First-principles data

ordered MgSn<sub>0.5</sub>Si<sub>0.5</sub>P<sub>2</sub> (space group No. 82), holes; HSE06 + SOC; max. power factor/τ (Seebeck magnitude ≥ 100 μV/K, T = 300 K) 22 ×10¹⁰ W/(m K² s)
Bi<sub>2</sub>(SeO<sub>3</sub>)<sub>2</sub>(SeO<sub>4</sub>) (space group No. 15); r2SCAN meta-GGA; formation energy relative to the convex hull 0.0 meV/atom; cohesive energy 3.71 eV per atom; theoretical density 6.00 g/cm^3; DFT+SOC formation energy -0.939 eV per atom
ordered TiGe<sub>0.5</sub>Si<sub>1.5</sub> (space group No. 59); r2SCAN meta-GGA; unscreened Drude ħω_p 3.00 eV; lowest unscreened intraband plasma energy over electric-field directions 1.98 eV; ħω of the lowest plasmon 19.03 eV; total solar absorptance of an opaque surface 47 %; visible light transmittance of a 10 nm film 19 %; hyperbolic window width 0.00 eV
Na<sub>2</sub>AlVF<sub>7</sub> (space group No. 74); HSE06 hybrid DFT; theoretical band gap E<sub>g</sub> 3.46 eV
Pd<sub>2</sub>S<sub>3</sub> (space group No. 63); r2SCAN+rVV10; bulk modulus 38 GPa
calcium ferrite-type MgAl<sub>2</sub>O<sub>4</sub> (space group No. 62), 600 K; r2SCAN meta-GGA; lattice contribution to the thermal conductivity 5.3 W/m-K; monoisotopic lattice thermal conductivity 5.3 W/m-K; lattice thermal conductivity κ<sub>L</sub> for 100 nm grains 4.9 W/m-K; thermal diffusivity of the lattice 1.2 mm²/s; isochoric heat capacity Cv 4.33 MJ/(m³ K); anharmonic phonon linewidth as a percentage of phonon frequency (weighted by heat capacity) 4.1
B20 FeSi; r2SCAN meta-GGA; volume per atom 10.6 Å³ per atom
TiTaFeIr (space group No. 216); r2SCAN meta-GGA; mean Bader basin volume V<sub>Bader</sub> of Ti 9.3 Å³; mean Bader basin volume V<sub>Bader</sub> of Ta 13.9 Å³; mean Bader basin volume V<sub>Bader</sub> of Fe 13.7 Å³; mean Bader basin volume V<sub>Bader</sub> of Ir 22.6 Å³
Ti<sub>3</sub>MoNi<sub>2</sub> (space group No. 123); WC; theoretical band gap E<sub>g</sub> 0.00 eV
Na<sub>6</sub>CoCl<sub>8</sub> (space group No. 166); HSE06 hybrid DFT; theoretical minimum direct band gap 4.62 eV
Ag<sub>2</sub>O<sub>3</sub> (space group No. 43); r2SCAN meta-GGA; formation energy relative to the convex hull 86 meV/atom; cohesive energy 2.90 eV per atom; theoretical density 7.00 g/cm^3; vs measured: density = 7.084 g/cm³
ScZrRuFe (space group No. 216), under biaxial strain of -0.75% in the (001) plane; PET-OMat-S (machine-learned potential); frequency of the lowest Γ-point optical mode (negative values denote imaginary frequencies) 177.0 cm⁻¹
hexagonal GaN(11-20)/tetragonal HfO<sub>2</sub>(100) stack; r2SCAN+rVV10; interfacial work of separation 1.38 J/m2; minimum interfacial distance 1.90 Å; interfacial dipole energy 1.25 eV
ZrHf2Ta2Co (space group I-4m2); SevenNet-0 (machine-learned potential) (remark: doubtful: it relaxed to a cell whose proportions differ from the given one's by over 8%); E<sub>form</sub> -0.04 eV per atom
RhPt<sub>2</sub>ZnO<sub>6</sub> (space group No. 65), Cu<sub>Pt</sub> defect, 1 out of 6; r2SCAN meta-GGA; density of states N(E) averaged over approximately E<sub>F</sub> ± 0.4 eV 0.197 states/eV per atom; spin polarisation in the vicinity of the Fermi level -36.07 %
MgO<sub>2</sub> (space group No. 71); DFT (PBEsol); frequency of the lowest Γ-point optical mode (negative values denote imaginary frequencies) 214.0 cm⁻¹
K(110) on ZrO2(210) (polar orthorhombic hafnia structure); r2SCAN+rVV10 with HSE06 band edges; electron Schottky barrier 0.76 eV
amorphous TiO2, W on Ti's site, mean over sites; HSE06 hybrid DFT (remark: this method failed its lab check; a learned potential made the glass); (2+/+) charge transition level above the VBM 3.41 eV; (2+/+) charge transition level below the CBM 0.83 eV; (+/0) charge transition level above the VBM 3.66 eV; donor ionization energy (+/0) 0.59 eV; (2+/0) charge transition level above the VBM 3.53 eV; (2+/0) charge transition level below the CBM 0.71 eV
weberite-type La<sub>3</sub>TaO<sub>7</sub>, -3% axial strain along [010] at fixed cross-section; r2SCAN meta-GGA; E(ε) − E(0) 7.848 meV/atom; axial stress under uniaxial loading (tensile positive) -5.743 GPa
FeAl3 (space group P42/mnm); r2SCAN meta-GGA; valence-band hole effective mass within the ab plane 0.85 m0; effective mass of holes in the c direction 0.39 m0
Zr<sub>3</sub>FeN (space group No. 63); r2SCAN meta-GGA; Zr–N nearest-neighbor distance 2.28 Å; Zr–Fe nearest-neighbor distance 2.64 Å
CdAs<sub>2</sub> (space group No. 33); r2SCAN+rVV10; theoretical density 5.37 g/cm^3; cohesive energy 2.59 eV per atom; vs measured: CdAs2 (tetragonal, I4122): density = 5.88 g/cm³
Sc<sub>4</sub>NiPdCu<sub>2</sub> (space group No. 166); r2SCAN meta-GGA; bulk modulus 107 GPa
SrCu<sub>2</sub>Se<sub>2</sub> (space group No. 62); r2SCAN meta-GGA; mean Bader charge on strontium atoms 1.49 e; mean Bader charge on copper atoms 0.30 e; mean Bader charge on selenium atoms -1.05 e